Computed values

La5PtZn4 [P4/mmm] | PET-OMAD-S (machine-learned potential) | cell volume 246.6 Å³ | number of atoms in the cell 10